r2SCAN+rVV10 with HSE06 band edges gives Bi on the Se site in trigonal Ca2Bi2Se5 (P-3m1) (Wyckoff position 2d (1/3, 2/3, 0.41)) (remark: further charges may be stable) a zero phonon line (electron capture at charge 0) of 1.19 eV, a relaxation energy (electron capture at charge 0) of 0.19 eV, a mean phonon energy (electron capture at charge 0) of 18 meV, a lower bound on the Huang Rhys factor (electron capture at charge 0) of 10.9, a classical barrier to nonradiative capture (electron capture at charge 0) of 1.27 eV and an emission peak if radiative (electron capture at charge 0) of 0.99 eV.
r2SCAN with HSE06 band edges gives a F dopant on an O site in orthorhombic Ca2TiO4 (Pnma) (8d site (0.16, 0.54, 0.28)) a zero phonon line (hole capture at charge 0) of 4.51 eV, a relaxation energy (hole capture at charge 0) of 1.28 eV, a mean phonon energy (hole capture at charge 0) of 68 meV, a lower bound on the Huang Rhys factor (hole capture at charge 0) of 18.9, a classical barrier to nonradiative capture (hole capture at charge 0) of 2.03 eV and an emission peak if radiative (hole capture at charge 0) of 3.23 eV.
r2SCAN with HSE06 band edges gives a Cr dopant on a Zn site in zinc selenide a zero phonon line (electron capture at charge +1) of 1.60 eV, a relaxation energy (electron capture at charge +1) of 0.29 eV, a mean phonon energy (electron capture at charge +1) of 22 meV, a lower bound on the Huang Rhys factor (electron capture at charge +1) of 13.1, a classical barrier to nonradiative capture (electron capture at charge +1) of 1.47 eV and an emission peak if radiative (electron capture at charge +1) of 1.31 eV.
r2SCAN+rVV10 with HSE06 band edges gives a B dopant on a Si site in orthorhombic silicon diselenide a zero phonon line (electron capture at charge 0) of 1.72 eV, a relaxation energy (electron capture at charge 0) of 0.13 eV, an emission peak if radiative (electron capture at charge 0) of 1.59 eV and an emission width at 300 K (electron capture at charge 0) of 0.19 eV.
r2SCAN with HSE06 band edges gives O on the I site in orthorhombic Ra2B5O9I (Pnn2) (site at 0 0 0.64, multiplicity 2, Wyckoff letter a) a zero phonon line (electron capture at charge 0) of 3.95 eV, a relaxation energy (electron capture at charge 0) of 0.95 eV, a mean phonon energy (electron capture at charge 0) of 39 meV, a classical barrier to nonradiative capture (electron capture at charge 0) of 2.36 eV, an emission peak if radiative (electron capture at charge 0) of 2.99 eV and an emission width at 300 K (electron capture at charge 0) of 0.57 eV.
r2SCAN with HSE06 band edges gives O on the N site in rhombohedral Sr2O(CN2) (R-3m) a zero phonon line (hole capture at charge -1) of 2.68 eV and a classical barrier to nonradiative capture (hole capture at charge -1) of 0.01 eV.
HSE06 gives Zn on the Te site in zinc telluride a zero phonon line (hole capture at charge 0) of 1.27 eV, a relaxation energy (hole capture at charge 0) of 0.41 eV, a mean phonon energy (hole capture at charge 0) of 17 meV, a lower bound on the Huang Rhys factor (hole capture at charge 0) of 24.3, a classical barrier to nonradiative capture (hole capture at charge 0) of 0.44 eV and an emission peak if radiative (hole capture at charge 0) of 0.86 eV.
r2SCAN with HSE06 band edges predicts that H at an interstitial site in 2-manganese tetraphosphide has a zero phonon line (hole capture at charge 0) of 0.90 eV, a relaxation energy (hole capture at charge 0) of 0.38 eV, a mean phonon energy (hole capture at charge 0) of 49 meV, a lower bound on the Huang Rhys factor (hole capture at charge 0) of 7.6, a classical barrier to nonradiative capture (hole capture at charge 0) of 0.18 eV and an emission peak if radiative (hole capture at charge 0) of 0.52 eV.
r2SCAN with HSE06 band edges predicts that a F dopant on a Se site in cubic ruthenium diselenide has a zero phonon line (hole capture at charge 0) of 1.02 eV, a relaxation energy (hole capture at charge 0) of 0.17 eV, a mean phonon energy (hole capture at charge 0) of 27 meV, a lower bound on the Huang Rhys factor (hole capture at charge 0) of 6.3, a classical barrier to nonradiative capture (hole capture at charge 0) of 1.09 eV and an emission peak if radiative (hole capture at charge 0) of 0.85 eV.
r2SCAN+rVV10 with HSE06 band edges predicts that a N dopant on a Se site in rhombohedral Ga7Se10 (R32) (18f (0.06, 0.86, 0.13)) has a zero phonon line (electron capture at charge 0) of 1.93 eV, a relaxation energy (electron capture at charge 0) of 0.86 eV, a mean phonon energy (electron capture at charge 0) of 19 meV, a lower bound on the Huang Rhys factor (electron capture at charge 0) of 44.9, a classical barrier to nonradiative capture (electron capture at charge 0) of 0.33 eV and an emission peak if radiative (electron capture at charge 0) of 1.07 eV.
r2SCAN with HSE06 band edges predicts that a missing B atom in tetragonal Ca2SiB2O7 (P-421m) (remark: further charges may be stable) has a zero phonon line (hole capture at charge -3) of 4.19 eV, a relaxation energy (hole capture at charge -3) of 1.21 eV, a mean phonon energy (hole capture at charge -3) of 68 meV, a lower bound on the Huang Rhys factor (hole capture at charge -3) of 17.8, a classical barrier to nonradiative capture (hole capture at charge -3) of 1.83 eV and an emission peak if radiative (hole capture at charge -3) of 2.97 eV.
r2SCAN with HSE06 band edges predicts that a F dopant on an O site in orthorhombic lithium tantalate (Pnma) (Wyckoff 4c, x = 0.39, y = 0.25, z = 0.69) (remark: further charges may be stable) has a zero phonon line (hole capture at charge 0) of 4.02 eV.